DFT results

CeSi [Pnma], -1.6% uniaxial strain along [010] / DFT (PBEsol) / largest Ce–ligand distance in the first coordination shell: 3.178 angstrom / mean transverse strain ε_trans: 0.435 %